DFT results

CaCoSi2 in Cmcm by r2SCAN => free-carrier plasma energy without interband screening 4.03 eV, lowest principal unscreened plasma frequency 3.30 eV, ħω of the lowest plasmon 16.27 eV, Q$_{LSP}$ (−ε′/ε″) at 633 nm 0.17, α$_s$ (opaque sample) 49 %, luminous transmittance of a 10 nm thick film 41 %
La$_2$AuGa in P4/mmm by r2SCAN => free-carrier plasma energy without interband screening 4.25 eV, lowest principal unscreened plasma frequency 4.13 eV, ħω of the lowest plasmon 11.75 eV, Q$_{LSP}$ (−ε′/ε″) at 633 nm 0.41, α$_s$ (opaque sample) 37 %, luminous transmittance of a 10 nm thick film 26 %
Ca$_2$IrPt$_3$Ga$_4$ in P-4m2 by r2SCAN => free-carrier plasma energy without interband screening 4.32 eV, lowest principal unscreened plasma frequency 3.71 eV, ħω of the lowest plasmon 13.97 eV, Q$_{LSP}$ (−ε′/ε″) at 633 nm 0.27, α$_s$ (opaque sample) 36 %, luminous transmittance of a 10 nm thick film 25 %
TaMoNi$_6$ in Pmm2 by r2SCAN => free-carrier plasma energy without interband screening 3.23 eV, lowest principal unscreened plasma frequency 2.21 eV, ħω of the lowest plasmon 10.12 eV, α$_s$ (opaque sample) 39 %, luminous transmittance of a 10 nm thick film 12 %, width of the energy range where the principal components of Re ε differ in sign 0.00 eV